DFT results

According to band alignment in G0W0 (on r²SCAN's bands), a (01-18)-oriented surface of CuPt-ordered Ga0.5Al0.5As has a surface ionisation energy by G0W0 at the most stable face of 6.04 eV and a surface electron affinity by G0W0 of 4.06 eV.
According to G₀W₀@r²SCAN, with the vacuum from r²SCAN, the (010) surface of ZnIn2GeN4 [Pc] has a surface ionisation energy by G0W0 at the most stable face of 6.20 eV and a surface electron affinity by G0W0 at the most stable face of 4.58 eV.
According to G₀W₀@r²SCAN, with the vacuum from r²SCAN, the (001) surface of orthorhombic Ba2SiO4 [Pnma] has a surface ionisation energy by G0W0 at the most stable face of 5.85 eV and a surface electron affinity by G0W0 at the most stable face of -1.63 eV.